Computed values

## cubic Ba2PtAuZn6 intermetallic [Fm-3m, no. 225]
r²SCAN results
spin contribution to the total magnetic moment with SOC: 0.63 μB per formula unit

## ZrNbTe4 [P2/m]
r2SCAN+rVV10 results
spin contribution to the total magnetic moment with SOC: 0.05 μB per formula unit

## orthorhombic HfTi6Sn intermetallic [Amm2, no. 38]
r²SCAN results
spin contribution to the total magnetic moment with SOC: 4.38 μB per formula unit

## tetragonal lanthanum tin germanide (La6SnGe) [P4/mmm, no. 123]
r²SCAN results
spin contribution to the total magnetic moment with SOC: 1.24 μB per formula unit

## rhombohedral BiO2 (dibismuth tetroxide) [R3m, no. 160]
r²SCAN results
spin contribution to the total magnetic moment with SOC: 0.50 μB per formula unit